{"compound": "Zn4As2S", "space_group": "P3m1, No. 156", "method": "SevenNet-0 (machine-learned potential)", "cell volume [Å³]": 164.7, "number of formula units Z": 1}
{"compound": "LiY(CN2)2", "space_group": "Pbcn", "method": "r2SCAN+rVV10", "unit-cell volume [Å³]": 408.3, "number of atoms in the cell": 32}
{"compound": "ZnCu2SiO4", "space_group": "P-3m1, No. 164", "method": "DFT-PBEsol", "volume of the conventional unit cell [Å³]": 84.59, "number of formula units Z": 1, "volume per atom [Å³]": 10.57}
{"compound": "CdAgLaAs2", "space_group": "P3m1, No. 156", "method": "r2SCAN+rVV10", "unit-cell volume (5 atoms) [Å³]": 119.8}
{"compound": "FeGe2 (iron digermanide)", "space_group": "P42/mnm, No. 136", "method": "DFT-PBEsol", "unit cell volume (Z = 2) [Å³]": 97.20}
{"compound": "szomolnokite (FeSO4·H2O)", "space_group": "C2/c, No. 15", "method": "vdW-DF2", "conventional cell volume (36 atoms) [Å³]": 389.2, "volume per atom [Å³]": 10.81}
{"compound": "Pt14RhV", "space_group": "P4/mmm, No. 123", "method": "DFT-r2SCAN", "volume of the unit cell (16 atoms) [Å³]": 241.1}
{"compound": "sphalerite (zinc monosulfide)", "method": "DFT-r2SCAN", "volume of the conventional unit cell (Z = 4) [Å³]": 155.6}
{"compound": "C12H14N2O3S3", "space_group": "P-1, No. 2", "method": "r2SCAN+rVV10", "volume of the unit cell (68 atoms) [Å³]": 656.9}
{"compound": "RbLiWO4", "space_group": "P63", "method": "TPSS", "unit cell volume [Å³]": 267.9, "number of atoms in the cell": 14}
{"compound": "BaGe2 (barium digermanide)", "space_group": "P-3m1, No. 164", "method": "r2SCAN+D3(BJ)", "unit cell volume [Å³]": 82.34, "number of formula units Z": 1, "volume per atom [Å³]": 27.45}
{"compound": "InScAg2S4", "space_group": "R-3m, No. 166", "method": "DFT-r2SCAN", "unit-cell volume (hexagonal axes) [Å³]": 471.8, "number of atoms in the cell": 24, "volume per atom [Å³]": 19.66}
{"compound": "Mg2Pd4In3", "space_group": "P-3m1", "method": "DFT-r2SCAN", "volume of the unit cell [Å³]": 157.0, "number of atoms in the cell": 9, "volume per atom [Å³]": 17.45}
{"compound": "Li3AuN4", "space_group": "R-3m", "method": "DFT-r2SCAN", "unit cell volume (hexagonal axes, Z = 3) [Å³]": 260.2}
{"compound": "In4CuAg", "space_group": "I422, No. 97", "method": "WC", "unit cell volume (12 atoms) [Å³]": 248.8}
{"compound": "Cd2Hg4SeS5", "space_group": "P1", "method": "DFT-r2SCAN", "unit cell volume [Å³]": 317.7, "number of formula units Z": 1}
{"compound": "hexagonal cadmium(II) selenide", "method": "SevenNet-l3i5 (machine-learned potential)", "unit cell volume [Å³]": 119.9, "number of atoms in the cell": 4}
{"compound": "LuYAu2", "space_group": "Fm-3m", "method": "DFT-PBEsol", "cell volume (16 atoms) [Å³]": 347.4, "volume per atom [Å³]": 21.71}
{"compound": "Y4Sn2Sb", "space_group": "I-42d", "method": "DFT-r2SCAN", "unit cell volume [Å³]": 796.3, "number of formula units Z": 4}
{"compound": "SnAu2HgS4", "space_group": "I-42m, No. 121", "method": "r2SCAN+rVV10", "cell volume (Z = 2) [Å³]": 383.2}
{"compound": "YNiAl", "space_group": "Pnma", "method": "DFT-r2SCAN", "unit cell volume (12 atoms) [Å³]": 216.2}
{"compound": "Na2HgCl4 (disodium tetrachloromercurate)", "space_group": "Cmmm, No. 65", "method": "DFT-PBEsol", "cell volume V (Z = 2) [Å³]": 352.9}
{"compound": "rock-salt YSe", "space_group": "Fm-3m", "method": "DFT-PBE", "unit-cell volume (Z = 4) [Å³]": 192.1}
{"compound": "Hf6MoW2Pd3", "space_group": "Cmmm", "method": "DFT-PBEsol", "remark": "doubtful: it relaxed to a cell whose proportions differ from the given one's by over 8%", "unit cell volume [Å³]": 425.3, "number of formula units Z": 2}
{"compound": "Bi2Ir", "space_group": "Fm-3m", "method": "revTPSS", "volume of the unit cell (Z = 4) [Å³]": 294.1, "volume per atom [Å³]": 24.51}
{"compound": "Sn4MgSe5", "space_group": "R-3m, No. 166", "method": "DFT-HSE06", "cell volume V (hexagonal axes) [Å³]": 780.7, "number of formula units Z": 3, "volume per atom [Å³]": 26.02}
{"compound": "Zr2MnCs4Cl12", "space_group": "P3m1, No. 156", "method": "r2SCAN+rVV10", "volume of the unit cell (19 atoms) [Å³]": 556.9}
{"compound": "CaSr2", "space_group": "I4/mmm, No. 139", "method": "rSCAN", "cell volume V [Å³]": 312.8, "number of formula units Z": 2, "volume per atom [Å³]": 52.13}
{"compound": "MgRbAs", "space_group": "P4/nmm, No. 129", "method": "BLYP", "unit cell volume [Å³]": 187.3, "number of formula units Z": 2}
{"compound": "HgCdSSe", "space_group": "Pmm2, No. 25", "method": "PET-OMat-S (machine-learned potential)", "conventional cell volume [Å³]": 113.7, "number of atoms in the cell": 4}
{"compound": "HfTaC2", "space_group": "P-3m1, No. 164", "method": "DFT-PBE", "cell volume V [Å³]": 50.13, "number of atoms in the cell": 4}
{"compound": "PdIrGeSi", "space_group": "Pm, No. 6", "method": "DFT-PBE", "unit-cell volume (Z = 2) [Å³]": 125.0, "volume per atom [Å³]": 15.62}